r2SCAN run on F₂La₄O₄Te (#139) finished: volume of the unit cell = 417.6 Å³, number of atoms in the cell = 22
r2SCAN+rVV10 run on AlGaSnTe (#9) finished: unit cell volume (16 atoms) = 476.6 Å³
vdW-DF3-opt2 run on GeSi₃Te₄Ti₄ (#121) (remark: doubtful: it relaxed to a cell whose proportions differ from the given one's by over 8%) finished: cell volume = 480.7 Å³, number of formula units Z = 2, volume per atom = 20.03 Å³
r2SCAN run on AlOSc₃ (#63) finished: volume of the conventional unit cell = 342.2 Å³, number of atoms in the cell = 20, volume per atom = 17.11 Å³
MACE-MPA-0 (machine-learned potential) run on O₄SiSn (#46) finished: volume of the unit cell = 575.7 Å³, number of formula units Z = 4
PET-OMAD-S (machine-learned potential) run on zinc selenide (#180) finished: volume of the unit cell (6 atoms) = 121.0 Å³
SOGGA11 run on AgCsF₅ (#12) finished: volume of the conventional unit cell (Z = 2) = 334.5 Å³, volume per atom = 23.90 Å³
rigid-ion Morse (force field) run on BaO₆SrZr₂ (#123) finished: unit-cell volume = 145.8 Å³, number of formula units Z = 1
PET-OMat-S (machine-learned potential) run on Ag2NiSn (P4/nmm) finished: volume of the unit cell (8 atoms) = 136.7 Å³
r2SCAN run on PbBe15O16 (P3) finished: unit-cell volume = 252.8 Å³, number of atoms in the cell = 32
r2SCAN-L run on AuNiPt₄ (#123) finished: unit cell volume = 91.81 Å³, number of atoms in the cell = 6
vdW-DF-C09 run on ordered GaAs₀.₈Sb₀.₂ (#160) finished: volume of the unit cell (hexagonal axes) = 736.8 Å³, number of atoms in the cell = 30, volume per atom = 24.56 Å³